zinc blende indium antimonide [F-43m] / DFT-LDA / unit cell volume 269.7 Å³ / number of atoms in the cell 8 / volume per atom 33.72 Å³
BiAl(BO3)2 [R-3] / r2SCAN meta-GGA / unit cell volume (hexagonal axes) 305.7 Å³ / number of formula units Z 3 / volume per atom 10.19 Å³
Cu4Pd15Sc [P4/mmm] / r2SCAN meta-GGA / unit cell volume (Z = 1) 289.0 Å³
AlZn7Ag3 [P3m1] / r2SCAN meta-GGA / unit cell volume 176.0 Å³ / number of atoms in the cell 11 / volume per atom 16.00 Å³
zinc blende cadmium telluride / PET-MAD-S 1.6 (machine-learned potential) / unit cell volume 281.5 Å³ / number of atoms in the cell 8
B5AlN4P2 [R3] / GGA-PBEsol / unit cell volume (hexagonal axes) 315.8 Å³ / number of formula units Z 3 / volume per atom 8.772 Å³
ZrHfGe2O8 [I-4m2] / GGA-PBE / unit cell volume (24 atoms) 289.7 Å³
Ti2S [P-3m1] / GGA-PBEsol / unit cell volume (Z = 1) 47.02 Å³
KInF4 (potassium tetrafluoroindate) [I-4m2] / SCAN / unit cell volume 196.3 Å³ / number of formula units Z 2
Pt3GdGe [P4mm] / HSE06 hybrid DFT / unit cell volume (5 atoms) 93.62 Å³
ZrMnO3 [R3c] / rigid-ion Morse (force field) / unit cell volume (hexagonal axes, 30 atoms) 370.7 Å³ / volume per atom 12.36 Å³
Ga2BP3 [Imm2] / DFT-LDA / unit cell volume (12 atoms) 200.4 Å³ / volume per atom 16.70 Å³
Bi2HgHf6 [P-62m] / GGA-PBEsol / unit cell volume 198.9 Å³ / number of formula units Z 1
YAgCuIn [Imm2] / SOGGA / unit cell volume (Z = 2) 150.3 Å³ / volume per atom 18.79 Å³
AgInBi [Imm2] / PET-OMat-S (machine-learned potential) / unit cell volume 153.8 Å³ / number of atoms in the cell 6
NbLiN2 [R-3m] / r2SCAN+rVV10 / unit cell volume (hexagonal axes, 12 atoms) 123.7 Å³